DFT results

At the r2SCAN+rVV10 level, SnPbCaGeTe4 [Pmmm] shows a unit cell volume of 250.5 Å³ and a number of atoms in the cell of 8.
At the r²SCAN level, AlSc2 [I4/mmm] shows a unit-cell volume (Z = 2) of 127.5 Å³ and a volume per atom of 21.25 Å³.